Simulation summary

Q: What does DFT-r2SCAN give for cubic LiTiRhPb in #216 (in the LiZrRhPb lattice)?
A: The compression modulus is 86 GPa.

Q: What does RPBE give for the (001) orthorhombic Ni6SnSb surface in #25?
A: The RPBE adsorption energy of OH is 0.47 eV, the chlorine adsorption energy calculated with the RPBE functional is -0.50 eV and the E_ads(Cl) − E_ads(OH) (RPBE) is -0.975 eV.

Q: What does DFT-r2SCAN give for orthorhombic CuGaCl4 in #33?
A: The magnitude of the Ga quadrupole coupling constant is 1.30 MHz and the highest-frequency Ga NQR line is 0.680 MHz.

Task: estimate the DFT-PBEsol result for monoclinic Cd3FeCu2O6 in #12.
Answer: density ρ 7.452 g cm⁻³, mean nearest-neighbour distance 2.023 angstrom, unit-cell edge length a 8.208 angstrom, unit-cell parameter b 5.420 angstrom, c lattice constant 6.292 angstrom and lattice parameter β (conventional cell) 101.2 degrees

Task: estimate the DFT-r2SCAN result for the (110) cubic V3Al2C surface in #213 (terminated by 2 V, with 2 Al beneath).
Answer: V surface-atom displacement along the outward normal, referenced to the slab center -0.22 angstrom

Q: What does r2SCAN+SOC give for orthorhombic K2AuBi in #63 (remark: The undoped crystal's own electrons and holes change the coefficient by 10 μV/K or more up to 10¹⁸ per cm³ at 900 K, and the second set's often at heavier doping and lower temperature too. Those values hang on the gap, and on giving electrons and holes the same relaxation time. r2SCAN usually makes a gap too narrow. HSE06 gives these bands a gap of 1.28 eV)?
A: The intrinsic electron or hole concentration at 600 K is 3.3e+15 cm⁻³ and the intrinsic electron or hole concentration at 900 K is 2.3e+17 cm⁻³.

Task: estimate the r2SCAN+U+rVV10 result for CrOCl in Pmmn.
Answer: on-site magnetic moment m_Cr 2.46 μ_B

Q: What does r2SCAN+rVV10 give for P6/mmm BaAg5(11-21) on P63mc GaN(11-20) (remark: this method failed a lab check: work of separation)?
A: The W_sep is 1.35 J/m^2.

Q: What does DFT-r2SCAN give for trigonal TiVGeN in #164?
A: The reflectance (λ = 450 nm) is 50 %, the reflectance (λ = 550 nm) is 55 %, the reflectance (λ = 633 nm) is 56 % and the reflectance (λ = 650 nm) is 55 %.

Q: What does r2SCAN+U+rVV10 give for trigonal InCrVCl6 in #149?
A: The In 5s orbital occupancy per atom is 1.9, the DOS-weighted average of E − E_VBM over occupied In 5s states is -2.73 eV, the In 5p orbital occupancy per atom is 0.7, the Cr 3d orbital occupancy per atom is 4.5, the DOS-weighted average of E − E_VBM over occupied Cr 3d states is -3.84 eV and the V 3d orbital occupancy per atom is 3.6.

Q: What does rVV10 give for Ta3W6Ti2Nb in Immm (remark: doubtful: it includes the strain energy of another functional's geometry)?
A: The E_form is -0.01 eV atom⁻¹.

Task: estimate the DFT-HSE06 result for rhombohedral Na3NpCl6 in #148.
Answer: computed energy band gap 3.85 eV

Q: What does DFT-r2SCAN give for Remeika phase Sm3Co4Sn13?
A: The V_zz(Co) is 1.23 ×10²¹ V/m², the asymmetry parameter of the electric field gradient at Co is 0.00, the magnitude of the Co quadrupole coupling constant is 12.5 MHz and the highest-frequency Co NQR line is 2.67 MHz.

Q: What does DFT-HSE06 give for Ca3P4O13 in C2/c?
A: The computed energy band gap is 7.23 eV.

Task: estimate the DFT-r2SCAN result for tetragonal TiPt5P in #123.
Answer: compression modulus 240 GPa

Task: estimate the DFT-r2SCAN result for monoclinic Sr3Al2Si4 in #12.
Answer: stiffness coefficient c44 41.9 GPa, stiffness coefficient c55 41.3 GPa, stiffness coefficient c66 41.4 GPa, stiffness coefficient c15 -13.8 GPa, stiffness coefficient c25 -13.5 GPa and stiffness coefficient c35 -14.1 GPa

Q: What does r2SCAN+U+rVV10 give for monoclinic LiCuO2 in #11?
A: The compression modulus is 82 GPa.

Q: What does DFT-r2SCAN give for SrO2 in P1?
A: The compression modulus is 66 GPa.

Task: estimate the r2SCAN+rVV10 result for monolayer SnS on NiSi2(111).
Answer: work of separation without relaxation 0.922 J/m^2, out-of-plane spacing between the 2D layer and the electrode 2.528 angstrom, contact work function 4.758 eV and VL shift on addition of the two-dimensional layer -0.697 eV

Task: estimate the DFT (LDA) result for Au in Fm-3m (+1.5% uniaxial strain along [111], other dimensions held).
Answer: ρ_0λ within the basal plane 8.548 10⁻¹⁶ Ω m² and out-of-plane (c-axis) ρλ product 8.642 10⁻¹⁶ Ω m²

Q: What does HSE06+SOC give for hole carriers in tetragonal Pb9TiO11 in #75?
A: The S (900 K, doping 1e+18 cm⁻³) is 720 μV K⁻¹, the S (900 K, doping 1e+19 cm⁻³) is 522 μV K⁻¹, the S (900 K, doping 1e+20 cm⁻³) is 324 μV K⁻¹ and the S (900 K, doping 1e+21 cm⁻³) is 130 μV K⁻¹.

Task: estimate the DFT-HSE06 result for NaBaSbS3 in P21/c.
Answer: computed minimum vertical gap between the valence and conduction bands 2.74 eV, computed band gap with SOC 2.68 eV and computed smallest same-k valence-to-conduction gap with SOC 2.68 eV

Task: estimate the r2SCAN+rVV10 result for Fm-3m Ag(100) on R-3m TlBiTe2(10-14).
Answer: shortest interatomic distance across the interface 2.81 angstrom and interfacial dipole 0.133 eV

Q: What does DFT-HSE06 give for monoclinic GdRhBr6 in #5?
A: The computed energy band gap is 2.77 eV.